Simulation summary

compound, symmetry, case, method, remark, result
NpO8RbV2, C2/m, -, r²SCAN, -, neptunium site moment 1.77 μ_B
"a-O-Zr (33.3 at.% Zr, balance O)", -, "Lu_{Zr}, mean of the individual site values", r²SCAN, the same calculation in HSE06 failed its lab check; a learned potential made the glass, (-1/0) acceptor level above the valence band 0.41 eV